{"compound": "non-crystalline Te-Se-Ge (25.5 at.% Se and 25 at.% Ge, balance Te)", "method": "r²SCAN+D3", "remark": "a learned potential made the glass", "energy of formation per atom [eV per atom]": -0.022}
{"compound": "non-crystalline S-Ge-Si (37 at.% Ge and 10 at.% Si, balance S)", "method": "r²SCAN+D3", "remark": "a learned potential made the glass", "energy of formation per atom [eV per atom]": -0.305}
{"compound": "non-crystalline AlSiYON (17.8 at.% Al, 14 at.% Si, 6.1 at.% Y, 59.1 at.% O and 3.1 at.% N)", "method": "r²SCAN", "remark": "a learned potential made the glass", "energy of formation per atom [eV per atom]": -3.050}
{"compound": "non-crystalline SiYON (30.1 at.% Si, 8.5 at.% Y, 38 at.% O and 23.3 at.% N)", "method": "r²SCAN", "remark": "a learned potential made the glass", "energy of formation per atom [eV per atom]": -2.314}